r2SCAN+rVV10 predicts that AsTeO4F (space group P4/n, No. 85) has a total magnetic moment of 0.00 μB/formula unit. PBEsol predicts that LiPt2Al4 (space group R-3m) has a total magnetic moment per formula unit of 0.00 μB. r2SCAN predicts that Li3BeBrF4 (space group R3m, No. 160) has a net magnetic moment of 0.00 μB per formula unit. r2SCAN+rVV10 predicts that O3-type NaCrS2 (remark: the magnetic order is undecided) has a magnetic moment per formula unit of 3.0 μB.